Computed values

monoclinic MgN6Sc2Zr3 [C2/m, monoclinic]; r2SCAN meta-GGA (remark: metallic, and in good metals electrons carry most of the heat); B/G 1.36; speed of sound (longitudinal) 8.87 km/s; transverse sound velocity 5.41 km/s; average acoustic velocity 5.97 km/s; Debye characteristic temperature 785 K; theoretical minimum κL 2.1 W m⁻¹ K⁻¹
rhombohedral Au2BiSi [R-3m, rhombohedral]; r2SCAN meta-GGA (remark: metallic, and in good metals electrons carry most of the heat); B/G 4.78; speed of sound (longitudinal) 3.22 km/s; transverse sound velocity 1.30 km/s; average acoustic velocity 1.47 km/s; Debye characteristic temperature 159 K; theoretical minimum κL 0.42 W m⁻¹ K⁻¹
monoclinic H6MnO6Sr2 [P21/c, monoclinic]; r2SCAN+U; B/G 1.92; speed of sound (longitudinal) 4.99 km/s; transverse sound velocity 2.77 km/s; average acoustic velocity 3.08 km/s; Debye characteristic temperature 428 K; theoretical minimum κL 1.3 W m⁻¹ K⁻¹
Ca3AuZn2 [P4/mmm]; r2SCAN meta-GGA (remark: metallic, and in good metals electrons carry most of the heat); B/G 1.96; speed of sound (longitudinal) 3.70 km/s; transverse sound velocity 2.04 km/s; average acoustic velocity 2.28 km/s; Debye characteristic temperature 235 K; theoretical minimum κL 0.52 W m⁻¹ K⁻¹
tetragonal Ba2InMoO6 [I4/mmm, tetragonal]; r2SCAN+U; B/G 1.89; speed of sound (longitudinal) 6.21 km/s; transverse sound velocity 3.46 km/s; average acoustic velocity 3.85 km/s; Debye characteristic temperature 474 K; theoretical minimum κL 1.2 W m⁻¹ K⁻¹
rhombohedral AuGaIn2 [R3m, rhombohedral]; r2SCAN meta-GGA (remark: metallic, and in good metals electrons carry most of the heat); B/G 5.93; speed of sound (longitudinal) 2.81 km/s; transverse sound velocity 1.04 km/s; average acoustic velocity 1.18 km/s; Debye characteristic temperature 123 K; theoretical minimum κL 0.33 W m⁻¹ K⁻¹
rhombohedral Ag7F31Hf6 [R-3, rhombohedral]; r2SCAN meta-GGA; B/G 3.18; speed of sound (longitudinal) 4.21 km/s; transverse sound velocity 1.98 km/s; average acoustic velocity 2.23 km/s; Debye characteristic temperature 287 K; theoretical minimum κL 0.85 W m⁻¹ K⁻¹
Lu3Co [Pnma]; r2SCAN meta-GGA (remark: metallic, and in good metals electrons carry most of the heat); B/G 2.49; speed of sound (longitudinal) 2.91 km/s; transverse sound velocity 1.49 km/s; average acoustic velocity 1.66 km/s; Debye characteristic temperature 174 K; theoretical minimum κL 0.40 W m⁻¹ K⁻¹
tetragonal LaSTe [P4/nmm, tetragonal]; r2SCAN+rVV10 (remark: metallic, and in good metals electrons carry most of the heat); B/G 2.08; speed of sound (longitudinal) 4.28 km/s; transverse sound velocity 2.32 km/s; average acoustic velocity 2.58 km/s; Debye characteristic temperature 256 K; theoretical minimum κL 0.55 W m⁻¹ K⁻¹
monoclinic O11P2Te3 [P21/c, monoclinic]; r2SCAN meta-GGA; B/G 1.39; speed of sound (longitudinal) 4.00 km/s; transverse sound velocity 2.42 km/s; average acoustic velocity 2.68 km/s; Debye characteristic temperature 330 K; theoretical minimum κL 0.84 W m⁻¹ K⁻¹
NbVMn [Imma]; r2SCAN meta-GGA (remark: metallic, and in good metals electrons carry most of the heat); B/G 1.92; speed of sound (longitudinal) 6.03 km/s; transverse sound velocity 3.34 km/s; average acoustic velocity 3.72 km/s; Debye characteristic temperature 455 K; theoretical minimum κL 1.2 W m⁻¹ K⁻¹
triclinic C9H10NO9Sm [P-1, triclinic]; r2SCAN+rVV10; B/G 1.62; speed of sound (longitudinal) 3.78 km/s; transverse sound velocity 2.20 km/s; average acoustic velocity 2.44 km/s; Debye characteristic temperature 337 K; theoretical minimum κL 0.98 W m⁻¹ K⁻¹